Calculated properties

Task: estimate the band alignment (HSE06, as a correction to r²SCAN+rVV10) result for the (010) facet of KCuZrSe3 (Cmcm, no. 63) (against: TiO2).
Answer: barrier for electrons from rutile TiO2 by HSE06 at the most stable face 3.48 eV, barrier for holes from rutile TiO2 by HSE06 -5.87 eV and limiting barrier from rutile TiO2 by HSE06 -5.87 eV

Q: What does band alignment (HSE06, as a correction to r²SCAN+rVV10) give for the (0001) facet of 2H-LiNbS2 (against: TiO2)?
A: The barrier for electrons from rutile TiO2 by HSE06 at the most stable face is 4.29 eV, the barrier for holes from rutile TiO2 by HSE06 is -6.53 eV and the limiting barrier from rutile TiO2 by HSE06 is -6.53 eV.